Computed values

- Ag$_2$Zn in C2/c: DFT-r2SCAN 4d-projected local density of states at the Fermi level per eV per silver atom 0.034, 3d-projected local density of states at the Fermi level per eV per zinc atom 0.004